Calculated properties

Crystal; Space group; Method; Position of the reflectivity dip [nm]; Minimum reflectance of the dip [%]
TiPtCuIn; F-43m; r2SCAN; 460; 39
Zr2Si2SeS; P4mm; r2SCAN; 410; 40
Sr4AlSn3; Pmm2; r2SCAN; 450; 41
RbSrSnSe3; Cmcm; r²SCAN+rVV10; 590; 14
MgInBi; Pnma; r²SCAN+rVV10; 480; 56
Zr3Zn4Al2; C2/m; r2SCAN; 400; 40
Ti6Ta2Mo; P-3; r2SCAN; 400; 53
Mg4Ni2GaAl; P-6m2; r2SCAN; 480; 47
La5S6; C2/m; r²SCAN+rVV10; 630; 7
VAgAl2; P4/mmm; r2SCAN; 440; 47
CaYGa4; I-4m2; r2SCAN; 460; 41
RbPTeSe3; C2/m; r²SCAN+rVV10; 620; 23
diiron arsenide (Fe2As); P4/nmm; r2SCAN; 480; 42
Ba2Sb2As; Immm; r²SCAN+rVV10; 480; 45
Hf2AuGa2; P4/mbm; r2SCAN; 470; 45
Sr2InBi4; P-4m2; r²SCAN+rVV10; 620; 29
Mg2Cu2Ga; Immm; r2SCAN; 510; 51
Sc2AlN; P6_3/mmc; r2SCAN; 600; 41
SrPtCuAs2; P4/nmm; r2SCAN; 490; 26
HfTiNi2Cu2Al2; P-4m2; r2SCAN; 620; 40
Ca3Pt2P4; C2/m; r2SCAN; 630; 32